{"compound": "hexagonal ordered Rb₀.₅Li₀.₅ScO₂", "space_group": "No. 194", "system": "(0001)-oriented surface", "method": "band alignment in G0W0 (on r²SCAN's bands)", "surface G₀W₀ ionization energy (IE) of the lowest-energy facet [eV]": 2.45, "surface electron affinity χ at the G_0W_0 level [eV]": -3.68}
{"compound": "cubic ordered Mg₀.₇₅Zn₀.₂₅Te", "space_group": "No. 215", "system": "(110)-oriented surface", "method": "band alignment in G0W0 (on r²SCAN's bands)", "surface G₀W₀ ionization energy (IE) of the lowest-energy facet [eV]": 6.98, "surface electron affinity χ at the G_0W_0 level [eV]": 3.50}
{"compound": "CdSiP2", "space_group": "I-42d", "system": "(110) surface", "method": "band alignment in G0W0 (on r²SCAN's bands)", "surface G₀W₀ ionization energy (IE) of the lowest-energy facet [eV]": 6.20, "G0W0 electron affinity of the most stable surface [eV]": 4.11}
{"compound": "Na3SnF7", "space_group": "Imma", "system": "(121) surface", "method": "band alignment in G0W0 (on r²SCAN's bands)", "remark": "about 0.3 eV more on a face of like energy", "surface G₀W₀ ionization energy (IE) of the lowest-energy facet [eV]": 11.81, "surface electron affinity χ at the G_0W_0 level [eV]": 1.44}